First-principles data

r2SCAN+SOC run on trigonal Y6Ge3S14 (space group #143) (remark: The undoped crystal's own electrons and holes change the coefficient by 10 μV/K or more up to 10¹⁸ per cm³ at 900 K, and the second set's often at heavier doping and lower temperature too. Those values hang on the gap, and on giving electrons and holes the same relaxation time. r2SCAN usually makes a gap too narrow. HSE06 gives these bands a gap of 1.98 eV; The holes are so heavy that they may hop rather than move in bands, which the calculation assumes) finished: σ/τ at zero doping and T = 900 K = 0.0010 ×10¹⁸ per Ω m s
HSE06+SOC run on tetragonal ThSiSe (space group #139) finished: intrinsic σ/τ along the a axis at 600 K = 280 ×10¹⁸ per Ω m s, intrinsic σ/τ along the a axis at 900 K = 330 ×10¹⁸ per Ω m s
HSE06+SOC run on tetragonal Pt5AlP (space group #123) finished: σ/τ at zero doping and T = 300 K = 190 ×10¹⁸ per Ω m s, σ/τ at zero doping and T = 600 K = 190 ×10¹⁸ per Ω m s, σ/τ at zero doping and T = 900 K = 200 ×10¹⁸ per Ω m s
HSE06+SOC run on monoclinic AuGeAs (space group #5) finished: undoped electrical conductivity normalised by relaxation time τ (third principal axis, 300 K) = 8.1e-05 ×10¹⁸ per Ω m s, undoped electrical conductivity normalised by relaxation time τ (third principal axis, 600 K) = 0.025 ×10¹⁸ per Ω m s, undoped electrical conductivity normalised by relaxation time τ (third principal axis, 900 K) = 0.27 ×10¹⁸ per Ω m s
r2SCAN+SOC run on black As (remark: The undoped crystal's own electrons and holes change the coefficient by 10 μV/K or more up to 10¹⁹ per cm³ at 300 K, up to 10¹⁹ at 600 K and up to 10²⁰ at 900 K, and the second set's often at heavier doping and lower temperature too. Those values, of which some even have their sign reversed, hang on the gap, and on giving electrons and holes the same relaxation time. r2SCAN usually makes a gap too narrow. HSE06 gives these bands a gap of 0.28 eV) finished: intrinsic electrical conductivity in the c direction divided by the relaxation time at 300 K = 0.78 ×10¹⁸ per Ω m s, intrinsic electrical conductivity in the c direction divided by the relaxation time at 600 K = 2.3 ×10¹⁸ per Ω m s, intrinsic electrical conductivity in the c direction divided by the relaxation time at 900 K = 4.4 ×10¹⁸ per Ω m s
r2SCAN+SOC run on pyrite-type RuSe2 (remark: The undoped crystal's own electrons and holes change the coefficient by 10 μV/K or more up to 10¹⁹ per cm³ at 600 K and up to 10²⁰ at 900 K, and the second set's often at heavier doping and lower temperature too. Those values, of which some even have their sign reversed, hang on the gap, and on giving electrons and holes the same relaxation time. r2SCAN usually makes a gap too narrow. HSE06 gives these bands a gap of 1.24 eV) finished: σ/τ at zero doping and T = 300 K = 0.00032 ×10¹⁸ per Ω m s, σ/τ at zero doping and T = 600 K = 0.12 ×10¹⁸ per Ω m s, σ/τ at zero doping and T = 900 K = 0.99 ×10¹⁸ per Ω m s
r2SCAN+SOC run on orthorhombic BaYCuTe3 (space group #63) (remark: The undoped crystal's own electrons and holes change the coefficient by 10 μV/K or more up to 10¹⁸ per cm³ at 600 K and up to 10¹⁹ at 900 K, and the second set's often at heavier doping and lower temperature too. Those values hang on the gap, and on giving electrons and holes the same relaxation time. r2SCAN usually makes a gap too narrow. HSE06 gives these bands a gap of 0.90 eV) finished: σ/τ at zero doping and T = 300 K = 1.3e-05 ×10¹⁸ per Ω m s, σ/τ at zero doping and T = 600 K = 0.010 ×10¹⁸ per Ω m s, σ/τ at zero doping and T = 900 K = 0.13 ×10¹⁸ per Ω m s
HSE06+SOC run on AgAlGeTe4 (space group I-4) finished: intrinsic σ/τ along the a axis at 600 K = 0.00045 ×10¹⁸ per Ω m s, intrinsic σ/τ along the a axis at 900 K = 0.015 ×10¹⁸ per Ω m s, intrinsic electrical conductivity in the c direction divided by the relaxation time at 600 K = 0.00048 ×10¹⁸ per Ω m s, intrinsic electrical conductivity in the c direction divided by the relaxation time at 900 K = 0.017 ×10¹⁸ per Ω m s
r2SCAN+SOC run on Ba8Bi4H2O (space group I4/mmm) (remark: The undoped crystal's own electrons and holes change the coefficient by 10 μV/K or more up to 10¹⁸ per cm³ at 600 K and up to 10¹⁹ at 900 K, and the second set's often at heavier doping and lower temperature too. Those values hang on the gap, and on giving electrons and holes the same relaxation time. r2SCAN usually makes a gap too narrow) finished: σ/τ at zero doping and T = 300 K = 0.0011 ×10¹⁸ per Ω m s, σ/τ at zero doping and T = 600 K = 0.091 ×10¹⁸ per Ω m s, σ/τ at zero doping and T = 900 K = 0.52 ×10¹⁸ per Ω m s
r2SCAN+SOC run on Hf2RuPdSb2 (space group I-42d) (remark: The undoped crystal's own electrons and holes change the coefficient by 10 μV/K or more up to 10¹⁸ per cm³ at 900 K, and the second set's often at heavier doping and lower temperature too. Those values hang on the gap, and on giving electrons and holes the same relaxation time. HSE06 gives these bands a gap of 1.12 eV) finished: intrinsic σ/τ along the a axis at 600 K = 0.0015 ×10¹⁸ per Ω m s, intrinsic σ/τ along the a axis at 900 K = 0.053 ×10¹⁸ per Ω m s, intrinsic electrical conductivity in the c direction divided by the relaxation time at 600 K = 0.0012 ×10¹⁸ per Ω m s, intrinsic electrical conductivity in the c direction divided by the relaxation time at 900 K = 0.040 ×10¹⁸ per Ω m s
r2SCAN+SOC run on orthorhombic ZrGeTeSe3 (space group #36) (remark: The undoped crystal's own electrons and holes change the coefficient by 10 μV/K or more up to 10¹⁸ per cm³ at 600 K and up to 10¹⁹ at 900 K, and the second set's often at heavier doping and lower temperature too. Those values hang on the gap, and on giving electrons and holes the same relaxation time. r2SCAN usually makes a gap too narrow. HSE06 gives these bands a gap of 0.86 eV) finished: σ/τ at zero doping and T = 300 K = 3.9e-05 ×10¹⁸ per Ω m s, σ/τ at zero doping and T = 600 K = 0.023 ×10¹⁸ per Ω m s, σ/τ at zero doping and T = 900 K = 0.24 ×10¹⁸ per Ω m s
HSE06+SOC run on orthorhombic La2SnS5 (space group #55) finished: intrinsic electrical conductivity in the c direction divided by the relaxation time at 300 K = 1.8e-05 ×10¹⁸ per Ω m s, intrinsic electrical conductivity in the c direction divided by the relaxation time at 600 K = 0.017 ×10¹⁸ per Ω m s, intrinsic electrical conductivity in the c direction divided by the relaxation time at 900 K = 0.21 ×10¹⁸ per Ω m s
r2SCAN+SOC run on Ba3(BO3)P (space group P63/mmc) finished: intrinsic σ/τ along the a axis at 900 K = 0.00012 ×10¹⁸ per Ω m s, intrinsic electrical conductivity in the c direction divided by the relaxation time at 900 K = 0.00072 ×10¹⁸ per Ω m s
HSE06+SOC run on eta-Ta2N3 finished: intrinsic σ/τ along the a axis at 300 K = 110 ×10¹⁸ per Ω m s, intrinsic σ/τ along the a axis at 600 K = 110 ×10¹⁸ per Ω m s, intrinsic σ/τ along the a axis at 900 K = 110 ×10¹⁸ per Ω m s, σbb/τ at zero doping and T = 300 K = 340 ×10¹⁸ per Ω m s, σbb/τ at zero doping and T = 600 K = 340 ×10¹⁸ per Ω m s, σbb/τ at zero doping and T = 900 K = 330 ×10¹⁸ per Ω m s
r2SCAN+SOC run on Ba4Bi2O (space group P21/m) (remark: The undoped crystal's own electrons and holes change the coefficient by 10 μV/K or more up to 10¹⁸ per cm³ at 600 K and up to 10¹⁹ at 900 K, and the second set's often at heavier doping and lower temperature too. Those values hang on the gap, and on giving electrons and holes the same relaxation time. r2SCAN usually makes a gap too narrow. HSE06 gives these bands a gap of 0.61 eV) finished: intrinsic σ/τ along the most conductive axis at 300 K = 7.6e-06 ×10¹⁸ per Ω m s, intrinsic σ/τ along the most conductive axis at 600 K = 0.0092 ×10¹⁸ per Ω m s, intrinsic σ/τ along the most conductive axis at 900 K = 0.13 ×10¹⁸ per Ω m s, electrical conductivity divided by relaxation time (undoped, second-best conducting axis, 300 K) = 6.1e-06 ×10¹⁸ per Ω m s, electrical conductivity divided by relaxation time (undoped, second-best conducting axis, 600 K) = 0.0090 ×10¹⁸ per Ω m s, electrical conductivity divided by relaxation time (undoped, second-best conducting axis, 900 K) = 0.12 ×10¹⁸ per Ω m s
r2SCAN+SOC run on tetragonal Ta2CrB2 (space group #127) (remark: The undoped crystal's own electrons and holes change the coefficient by 10 μV/K or more up to 10²¹ per cm³ at 300 K, up to 10²¹ at 600 K and up to 10²¹ at 900 K, and the second set's often at heavier doping and lower temperature too. Those values hang on the overlap, and on giving electrons and holes the same relaxation time. r2SCAN can close a real gap) finished: intrinsic σ/τ along the a axis at 300 K = 94 ×10¹⁸ per Ω m s, intrinsic σ/τ along the a axis at 600 K = 110 ×10¹⁸ per Ω m s, intrinsic σ/τ along the a axis at 900 K = 120 ×10¹⁸ per Ω m s, intrinsic electrical conductivity in the c direction divided by the relaxation time at 300 K = 140 ×10¹⁸ per Ω m s, intrinsic electrical conductivity in the c direction divided by the relaxation time at 600 K = 140 ×10¹⁸ per Ω m s, intrinsic electrical conductivity in the c direction divided by the relaxation time at 900 K = 160 ×10¹⁸ per Ω m s